Within DFT-PBEsol, Cu9S5 (R-3m) is found to have a cell volume (hexagonal axes, 42 atoms) of 599.3 Å³.
Within r2SCAN+U+rVV10, trigonal Tl3V2Br9 (P-3m1) is found to have a unit cell volume of 406.4 Å³ and a number of formula units Z of 1.
Within EAM (force field), Fe2PtPd (I4/mmm) is found to have a volume of the unit cell of 103.9 Å³, a number of atoms in the cell of 8 and a volume per atom of 12.98 Å³.
cubic La6Sn2N (Fm-3m) was studied in DFT (r2SCAN), where its cell volume equals 1074 Å³, its number of atoms in the cell equals 36 and its volume per atom equals 29.83 Å³.
triclinic BaAl2SiS6 (P1) was studied in r2SCAN+rVV10, where its cell volume V equals 226.3 Å³ and its number of formula units Z equals 1.
Within DFT-PBEsol, tetragonal HfPtAg (I4mm) is found to have a unit-cell volume (Z = 2) of 104.0 Å³.
Rb2LiHgF6 (Fm-3m) was studied in DFT (r2SCAN), where its unit cell volume equals 605.5 Å³ and its number of formula units Z equals 4.
Within SevenNet-0 (machine-learned potential), monoclinic ZrW2N3 (Cm) (remark: doubtful: it relaxed to a cell whose proportions differ from the given one's by over 8%) is found to have a volume of the conventional unit cell (12 atoms) of 135.4 Å³ and a volume per atom of 11.28 Å³.